{"compound": "cubic Co1 F8 Na6", "space_group": "Fm-3m", "method": "r2SCAN+U shifted to the HSE06 gap", "energy at which direct absorption first reaches 10 per micrometre [eV]": 8.23, "direct absorption coefficient at 589 nm [per μm]": 0.00, "ideal solar cell efficiency for a 0.5 μm thick absorber with direct absorption only [%]": 0.0}
{"compound": "MnSnF6", "space_group": "Fm-3m", "method": "r2SCAN+U shifted to the HSE06 gap", "energy at which direct absorption first reaches 10 per micrometre [eV]": 5.44, "direct absorption coefficient at 589 nm [per μm]": 0.00, "ideal solar cell efficiency for a 0.5 μm thick absorber with direct absorption only [%]": 0.0}
{"compound": "cubic Ba2 O6 Pa1 Sc1", "space_group": "Fm-3m", "method": "r2SCAN shifted to the HSE06 gap", "energy at which direct absorption first reaches 10 per micrometre [eV]": 6.14, "direct absorption coefficient at 589 nm [per μm]": 0.00, "ideal solar cell efficiency for a 0.5 μm thick absorber with direct absorption only [%]": 0.0}
{"compound": "cubic Ba2 O6 Sb1 Tb1", "space_group": "Fm-3m", "method": "r2SCAN shifted to the HSE06 gap", "energy at which direct absorption first reaches 10 per micrometre [eV]": 6.74, "direct absorption coefficient at 589 nm [per μm]": 0.00, "ideal solar cell efficiency for a 0.5 μm thick absorber with direct absorption only [%]": 0.0}